DFT results

formula	space group	case	functional	B_0 [GPa]	observed
rock-salt scandium phosphide	-	-	PBEsol	104	-
hafnium nickel germanide (HfNiGe)	F-43m, no. 216	-	PBE	145	-
scandium yttrium nitride (ScYN₂)	R3m, no. 160	-	PBEsol	131	-
MgThN2	R-3m	-	r²SCAN	133	-
intermetallic AgCuAl	F-43m, no. 216	-	SevenNet-0 (machine-learned potential)	95	-
NiCuGa	P3m1	-	PBEsol	150	-
intermetallic CoAl₃	P4/mmm, no. 123	-	EAM (force field)	87	-
potassium zinc antimonide (KZnSb)	P6₃/mmc, no. 194	-	r²SCAN+rVV10	30	-
intermetallic TaRhCo₂	P4/mmm, no. 123	-	PET-OMat-S (machine-learned potential)	240	-
intermetallic LiMg₄InSn	P4/mmm, no. 123	-	PBEsol	40	-
face-centered cubic gold	-	-	PBEsol	175	bulk modulus = 180 GPa (fcc)
intermetallic AlPb₃	Pm-3m, no. 221	-	EAM (force field)	54	-
Mo₃B₂C	Cmmm, no. 65	-	r²SCAN	328	-
RuSb₂Te	P-1, no. 2	-	r²SCAN	97	-
cubic boron phosphide	-	-1.5% biaxial strain in the (001) plane	PBEsol	185	unstrained BP (F-43m): bulk modulus = 173 GPa
SrPb	Cmcm	-	PBEsol	31	-
Cd2SeS	Cm	-	PET-OMAD-S (machine-learned potential)	55	-
ordered AlAs₀.₇₅Sb₀.₂₅	I-42m, no. 121	-	PBEsol	67	-
NaCuO2	C2/m	-	r²SCAN+rVV10	78	-
Co3AlO6	R3	-	r²SCAN	272	-
PTO	P4mm, no. 99	-	PBEsol	85	bulk modulus = 85.7 GPa (tetragonal perovskite, X-ray diffraction)
intermetallic CaPb₃	Pm-3m, no. 221	-	PBEsol	44	-
intermetallic NbMo₅Pt₂	P-4m2, no. 115	-	PET-OMat-S (machine-learned potential)	239	-
BaLaAuTe3	Cmcm	-	r²SCAN+rVV10	39	-
metatelluric acid	P2₁/c, no. 14	-	r²SCAN+rVV10	55	-
InAlAsBi	Pm	-	PBE	43	-
wurtzite indium(III) nitride	P6₃mc, no. 186	+1.2% biaxial strain in the (0001) plane	PBEsol	127	unstrained InN (wurtzite, P63mc): bulk modulus = 144 GPa (X-ray diffraction)
Lu₂Hf₂SiS₃	P6₃/mmc, no. 194	no spin	PBE	105	-
sodium titanium disulfide	R-3m, no. 166	-	PBEsol	68	-
zinc-blende cadmium sulphide	F-43m, no. 216	-	LDA	68	CdS (wurtzite, P63mc): bulk modulus = 62 GPa (298 K)
indium iridium sulfide (InIrS)	Pmn2₁, no. 31	-	r²SCAN	122	-
ordered Mg₀.₅Zn₁.₅IrPt	P4/mmm, no. 123	-	r²SCAN	192	-